DFT results

Task: estimate the PBEsol result for a neutral Sn antisite on the Ca site (Sn_Ca) (site 2 of 2) in Ca₃LaSn₁₂ (No. 123) (periodic cell with 32 atoms).
Answer: density of states within about 0.4 eV of the Fermi level 0.460 states/eV per atom